Task: estimate the r2SCAN meta-GGA result for Zr4Rh5Ir (No. 12).
Answer: C_abs/V of a small sphere in water (400–700 nm) 11 μm²/μm³ and C_abs/V of a small sphere in water (700–1350 nm) 4.2 μm²/μm³

Q: What does r2SCAN + SOC give for valence-band holes in BaAg2GeTe3S (No. 1) (remark: The undoped crystal's own electrons and holes change the coefficient by 10 μV/K or more up to 10¹⁹ per cm³ at 600 K and up to 10¹⁹ at 900 K, and the second set's often at heavier doping and lower temperature too. Those values, of which some even have their sign reversed, hang on the gap, and on giving electrons and holes the same relaxation time. r2SCAN usually makes a gap too narrow. HSE06 gives these bands a gap of 0.65 eV)?
A: The max. power factor/τ (T = 300 K) is 3.4 ×10¹⁰ W/(m K² s), the max. power factor/τ (T = 600 K) is 9.0 ×10¹⁰ W/(m K² s) and the max. power factor/τ (T = 900 K) is 16 ×10¹⁰ W/(m K² s).